Crystal; Symmetry; System; Functional; Result
Tb5Si3B(0001) slab; P6_3/mcm; top layer a half-occupied layer of Tb2B, then Tb3Si3; r2SCAN; "surface relaxation Δz of the outer Tb atoms (relative to the slab center, outward positive) -0.03 angstrom; surface relaxation Δz of the outer B atoms (relative to the slab center, outward positive) -1.70 angstrom"
Ca2Rh3Ge; R-3m; -; r2SCAN; "interband part of Im ε(ω) at a photon energy of 3 eV 8.1; interband part of Im ε(ω) at a photon energy of 5 eV 8.4"